Calculated properties

[r²SCAN] Mg6Ga5 (space group C2/m): reflectance dip wavelength = 630 nm, reflectivity at the dip wavelength = 77 %
[r²SCAN] Y2Sn3Sb (space group I4_1/amd, #141): reflectance dip wavelength = 440 nm, reflectivity at the dip wavelength = 47 %
[r²SCAN] PtAu2Sn6 (space group P-31m, #162): reflectance dip wavelength = 660 nm, reflectivity at the dip wavelength = 68 %
[r²SCAN] Ca2Zn3Ge (space group Fmmm): reflectance dip wavelength = 720 nm, reflectivity at the dip wavelength = 58 %
[r²SCAN] FeCo2RhN (space group P4/mmm, #123): reflectance dip wavelength = 630 nm, reflectivity at the dip wavelength = 50 %
[r²SCAN] YScCuAl (space group F-43m, #216): reflectance dip wavelength = 420 nm, reflectivity at the dip wavelength = 39 %
[r²SCAN] Sr5Ir6O18 (space group Im-3, #204): reflectance dip wavelength = 740 nm, reflectivity at the dip wavelength = 7 %
[r²SCAN+rVV10] CaY2ScBi4 (space group P2/m, #10): reflectance dip wavelength = 550 nm, reflectivity at the dip wavelength = 35 %
[r²SCAN] Pt2ZnAl (space group I4/mmm, #139): reflectance dip wavelength = 490 nm, reflectivity at the dip wavelength = 40 %
[r²SCAN] La2Pd2Ag3 (space group C2/m, #12): reflectance dip wavelength = 440 nm, reflectivity at the dip wavelength = 41 %
[r²SCAN] RuZn3 (space group I4/mmm): reflectance dip wavelength = 460 nm, reflectivity at the dip wavelength = 41 %
[r²SCAN] La4Ga3 (space group R-3m, #166): reflectance dip wavelength = 520 nm, reflectivity at the dip wavelength = 55 %
[r²SCAN+U] SrAg3Mn4O12 (space group Im-3, #204): reflectance dip wavelength = 470 nm, reflectivity at the dip wavelength = 24 %
[r²SCAN] Ca2NiSi2 (space group C2/m, #12): reflectance dip wavelength = 690 nm, reflectivity at the dip wavelength = 41 %
[r²SCAN+rVV10] Cs3PdAu2Br9 (space group P-3m1, #164): reflectance dip wavelength = 520 nm, reflectivity at the dip wavelength = 10 %
[r²SCAN] Y2Cu4Ga3Al (space group P-4m2, #115): reflectance dip wavelength = 520 nm, reflectivity at the dip wavelength = 39 %